{"formula": "SnPb3S2Se2", "sg": "Cm", "xc": "DFT-r2SCAN", "density [g/cm³]": 7.217, "mean distance to the nearest neighbour [Å]": 2.890, "lattice constant a [Å]": 14.19, "lattice constant b [Å]": 4.267, "lattice constant c [Å]": 7.417, "β of the conventional cell [°]": 99.61}
{"formula": "ScPd4In3", "sg": "I4/mmm", "xc": "DFT-r2SCAN", "colour CIELAB (L*)": 77, "colour CIELAB (a*)": -1, "colour CIELAB (b*)": 4, "colour CIELAB (C*)": 4}